Computed values

Q: What does r2SCAN+U give for BiCr₂TiO₈ (bismuth chromium titanium oxide) [#65]?
A: The plasma frequency is 1.00 eV, the rms Fermi velocity is 1.55 ×10⁵ m/s, the resistivity times mean free path is 83.5 ×10⁻¹⁶ Ω m², the lowest plasma frequency is 0.47 eV, the highest plasma frequency is 1.38 eV and the resistivity times mean free path along best axis is 45.5 ×10⁻¹⁶ Ω m².

Q: What does r2SCAN give for intermetallic Ca₂Mg₆Zn₃ [#189]?
A: The plasma frequency is 5.09 eV, the rms Fermi velocity is 6.34 ×10⁵ m/s, the resistivity times mean free path is 13.2 ×10⁻¹⁶ Ω m², the lowest plasma frequency is 4.26 eV, the highest plasma frequency is 6.43 eV and the resistivity times mean free path along best axis is 9.29 ×10⁻¹⁶ Ω m².

Task: estimate the r2SCAN result for HfFeAs (hafnium iron arsenide) [#62].
Answer: plasma frequency 1.94 eV, rms Fermi velocity 2.46 ×10⁵ m/s, resistivity times mean free path 34.3 ×10⁻¹⁶ Ω m², lowest plasma frequency 1.92 eV, highest plasma frequency 1.96 eV and resistivity times mean free path along best axis 33.1 ×10⁻¹⁶ Ω m²

Q: What does r2SCAN give for Ti₄ZnGeN₂ [#187]?
A: The plasma frequency is 3.51 eV, the rms Fermi velocity is 3.52 ×10⁵ m/s, the resistivity times mean free path is 15.0 ×10⁻¹⁶ Ω m², the lowest plasma frequency is 1.74 eV, the highest plasma frequency is 4.12 eV and the resistivity times mean free path along best axis is 11.2 ×10⁻¹⁶ Ω m².

Q: What does r2SCAN give for intermetallic TiNi₉Ga₂ [#123]?
A: The plasma frequency is 2.80 eV, the rms Fermi velocity is 2.23 ×10⁵ m/s, the resistivity times mean free path is 17.8 ×10⁻¹⁶ Ω m², the lowest plasma frequency is 2.41 eV, the highest plasma frequency is 2.97 eV and the resistivity times mean free path along best axis is 15.8 ×10⁻¹⁶ Ω m².

Task: estimate the r2SCAN result for YScMo₂C₃ (yttrium scandium molybdenum carbide) [#8].
Answer: plasma frequency 2.58 eV, rms Fermi velocity 3.32 ×10⁵ m/s, resistivity times mean free path 27.4 ×10⁻¹⁶ Ω m², lowest plasma frequency 1.92 eV, highest plasma frequency 3.20 eV and resistivity times mean free path along best axis 18.0 ×10⁻¹⁶ Ω m²

Q: What does r2SCAN give for intermetallic Ti₂CoCu [#123]?
A: The plasma frequency is 4.05 eV, the rms Fermi velocity is 4.22 ×10⁵ m/s, the resistivity times mean free path is 13.4 ×10⁻¹⁶ Ω m², the lowest plasma frequency is 4.00 eV, the highest plasma frequency is 4.07 eV and the resistivity times mean free path along best axis is 13.1 ×10⁻¹⁶ Ω m².

Q: What does r2SCAN give for intermetallic SrPtCuAl₅ [#44]?
A: The plasma frequency is 5.03 eV, the rms Fermi velocity is 8.32 ×10⁵ m/s, the resistivity times mean free path is 17.2 ×10⁻¹⁶ Ω m², the lowest plasma frequency is 4.65 eV, the highest plasma frequency is 5.62 eV and the resistivity times mean free path along best axis is 14.0 ×10⁻¹⁶ Ω m².

Task: estimate the r2SCAN+rVV10 result for FrPdPo [#12].
Answer: plasma frequency 2.88 eV, rms Fermi velocity 5.85 ×10⁵ m/s, resistivity times mean free path 35.1 ×10⁻¹⁶ Ω m², lowest plasma frequency 0.33 eV, highest plasma frequency 3.85 eV and resistivity times mean free path along best axis 20.2 ×10⁻¹⁶ Ω m²

Q: What does r2SCAN give for Mo2Ni6Ir [Fmmm]?
A: The plasma frequency is 4.72 eV, the rms Fermi velocity is 3.23 ×10⁵ m/s, the resistivity times mean free path is 8.05 ×10⁻¹⁶ Ω m², the lowest plasma frequency is 4.27 eV, the highest plasma frequency is 4.97 eV and the resistivity times mean free path along best axis is 7.13 ×10⁻¹⁶ Ω m².

Q: What does r2SCAN+rVV10 give for Ba₂LaAl₂As₄ (barium lanthanum aluminum arsenide) [#12]?
A: The plasma frequency is 2.44 eV, the rms Fermi velocity is 3.78 ×10⁵ m/s, the resistivity times mean free path is 38.4 ×10⁻¹⁶ Ω m², the lowest plasma frequency is 1.37 eV, the highest plasma frequency is 3.57 eV and the resistivity times mean free path along best axis is 21.4 ×10⁻¹⁶ Ω m².

Task: estimate the r2SCAN result for intermetallic Fe₃Rh₄Ga [#123].
Answer: plasma frequency 4.55 eV, rms Fermi velocity 4.00 ×10⁵ m/s, resistivity times mean free path 14.0 ×10⁻¹⁶ Ω m² and spin polarisation of current 64 %

Q: What does r2SCAN give for intermetallic HfTaFe₂ [#225]?
A: The plasma frequency is 3.91 eV, the rms Fermi velocity is 3.85 ×10⁵ m/s and the resistivity times mean free path is 13.1 ×10⁻¹⁶ Ω m².

Task: estimate the r2SCAN result for intermetallic Zr₃Ru₄In [#166].
Answer: plasma frequency 4.04 eV, rms Fermi velocity 4.78 ×10⁵ m/s, resistivity times mean free path 16.2 ×10⁻¹⁶ Ω m², lowest plasma frequency 3.94 eV, highest plasma frequency 4.23 eV and resistivity times mean free path along best axis 14.6 ×10⁻¹⁶ Ω m²

Q: What does r2SCAN give for Sc₃Ti₂NbN₆ (scandium titanium niobium nitride) [#12]?
A: The plasma frequency is 5.15 eV, the rms Fermi velocity is 5.51 ×10⁵ m/s, the resistivity times mean free path is 10.9 ×10⁻¹⁶ Ω m², the lowest plasma frequency is 4.82 eV, the highest plasma frequency is 5.39 eV and the resistivity times mean free path along best axis is 10.1 ×10⁻¹⁶ Ω m².

Q: What does r2SCAN give for intermetallic Sc₆Ga₂Sn [#71]?
A: The plasma frequency is 1.50 eV, the rms Fermi velocity is 1.48 ×10⁵ m/s, the resistivity times mean free path is 36.8 ×10⁻¹⁶ Ω m², the lowest plasma frequency is 1.49 eV, the highest plasma frequency is 1.50 eV and the resistivity times mean free path along best axis is 34.9 ×10⁻¹⁶ Ω m².

Q: What does r2SCAN give for intermetallic Pt₃In₇ [#229]?
A: The plasma frequency is 4.60 eV, the rms Fermi velocity is 9.17 ×10⁵ m/s and the resistivity times mean free path is 21.9 ×10⁻¹⁶ Ω m².

Task: estimate the r2SCAN result for intermetallic Rh₄Sn₅ [#69].
Answer: plasma frequency 3.22 eV, rms Fermi velocity 4.88 ×10⁵ m/s, resistivity times mean free path 25.0 ×10⁻¹⁶ Ω m², lowest plasma frequency 2.61 eV, highest plasma frequency 4.12 eV and resistivity times mean free path along best axis 16.6 ×10⁻¹⁶ Ω m²

Task: estimate the r2SCAN result for intermetallic YRh₄ZnIn₂ [#123].
Answer: plasma frequency 3.51 eV, rms Fermi velocity 6.88 ×10⁵ m/s, resistivity times mean free path 28.7 ×10⁻¹⁶ Ω m², lowest plasma frequency 3.46 eV, highest plasma frequency 3.54 eV and resistivity times mean free path along best axis 28.7 ×10⁻¹⁶ Ω m²

Task: estimate the r2SCAN result for intermetallic MgAu₇Al₂ [#139].
Answer: plasma frequency 7.28 eV, rms Fermi velocity 11.5 ×10⁵ m/s, resistivity times mean free path 11.1 ×10⁻¹⁶ Ω m², lowest plasma frequency 6.89 eV, highest plasma frequency 7.46 eV and resistivity times mean free path along best axis 10.5 ×10⁻¹⁶ Ω m²

Task: estimate the r2SCAN result for intermetallic Ca₂Co₁₇ [#166].
Answer: plasma frequency 4.17 eV, rms Fermi velocity 3.51 ×10⁵ m/s, resistivity times mean free path 16.7 ×10⁻¹⁶ Ω m², lowest plasma frequency 4.10 eV, highest plasma frequency 4.31 eV and resistivity times mean free path along best axis 15.8 ×10⁻¹⁶ Ω m²

Task: estimate the r2SCAN result for Mg3Ag7Ga2 [I4/mmm].
Answer: plasma frequency 7.20 eV, rms Fermi velocity 11.6 ×10⁵ m/s, resistivity times mean free path 11.3 ×10⁻¹⁶ Ω m², lowest plasma frequency 7.16 eV, highest plasma frequency 7.26 eV and resistivity times mean free path along best axis 11.2 ×10⁻¹⁶ Ω m²

Task: estimate the r2SCAN result for V5Al3 [I4/mmm].
Answer: plasma frequency 3.29 eV, rms Fermi velocity 2.72 ×10⁵ m/s, lowest plasma frequency 3.21 eV and highest plasma frequency 3.34 eV

Q: What does r2SCAN+rVV10 give for PdSbSe₃ [#11]?
A: The plasma frequency is 2.78 eV, the rms Fermi velocity is 3.13 ×10⁵ m/s, the resistivity times mean free path is 21.5 ×10⁻¹⁶ Ω m², the lowest plasma frequency is 2.42 eV, the highest plasma frequency is 3.14 eV and the resistivity times mean free path along best axis is 16.8 ×10⁻¹⁶ Ω m².

Q: What does r2SCAN+rVV10 give for Ag₅Te₂Se₂ [#12]?
A: The plasma frequency is 2.42 eV, the rms Fermi velocity is 4.14 ×10⁵ m/s, the resistivity times mean free path is 38.2 ×10⁻¹⁶ Ω m², the lowest plasma frequency is 1.25 eV, the highest plasma frequency is 3.01 eV and the resistivity times mean free path along best axis is 22.5 ×10⁻¹⁶ Ω m².

Task: estimate the r2SCAN result for intermetallic Li₂PtAl₂ [#166].
Answer: plasma frequency 6.90 eV, rms Fermi velocity 10.4 ×10⁵ m/s, resistivity times mean free path 10.9 ×10⁻¹⁶ Ω m², lowest plasma frequency 5.42 eV, highest plasma frequency 7.52 eV and resistivity times mean free path along best axis 9.23 ×10⁻¹⁶ Ω m²

Q: What does r2SCAN give for CaYPd8B2 [P6/mmm]?
A: The plasma frequency is 4.11 eV, the rms Fermi velocity is 6.33 ×10⁵ m/s, the resistivity times mean free path is 19.7 ×10⁻¹⁶ Ω m², the lowest plasma frequency is 3.29 eV, the highest plasma frequency is 5.39 eV and the resistivity times mean free path along best axis is 12.1 ×10⁻¹⁶ Ω m².

Q: What does r2SCAN give for Mg3RhAl3Ge2 [P-62m]?
A: The plasma frequency is 5.31 eV, the rms Fermi velocity is 6.82 ×10⁵ m/s, the resistivity times mean free path is 12.7 ×10⁻¹⁶ Ω m², the lowest plasma frequency is 5.11 eV, the highest plasma frequency is 5.68 eV and the resistivity times mean free path along best axis is 11.8 ×10⁻¹⁶ Ω m².

Q: What does r2SCAN give for NbRhP [Pnma]?
A: The plasma frequency is 3.02 eV, the rms Fermi velocity is 2.89 ×10⁵ m/s, the resistivity times mean free path is 16.7 ×10⁻¹⁶ Ω m², the lowest plasma frequency is 2.83 eV, the highest plasma frequency is 3.27 eV and the resistivity times mean free path along best axis is 14.4 ×10⁻¹⁶ Ω m².

Task: estimate the r2SCAN result for LaY₂Si₆ (lanthanum yttrium silicide) [#191].
Answer: plasma frequency 5.94 eV, rms Fermi velocity 6.69 ×10⁵ m/s, resistivity times mean free path 9.94 ×10⁻¹⁶ Ω m², lowest plasma frequency 4.67 eV, highest plasma frequency 6.49 eV and resistivity times mean free path along best axis 8.59 ×10⁻¹⁶ Ω m²

Q: What does r2SCAN give for intermetallic LaNiPtAl [#160]?
A: The plasma frequency is 4.88 eV, the rms Fermi velocity is 5.39 ×10⁵ m/s, the resistivity times mean free path is 12.5 ×10⁻¹⁶ Ω m², the lowest plasma frequency is 3.82 eV, the highest plasma frequency is 5.34 eV and the resistivity times mean free path along best axis is 11.1 ×10⁻¹⁶ Ω m².

Task: estimate the r2SCAN result for intermetallic Li₄RhIn [#11].
Answer: plasma frequency 4.21 eV, rms Fermi velocity 5.16 ×10⁵ m/s, resistivity times mean free path 15.3 ×10⁻¹⁶ Ω m², lowest plasma frequency 2.87 eV, highest plasma frequency 5.20 eV and resistivity times mean free path along best axis 9.84 ×10⁻¹⁶ Ω m²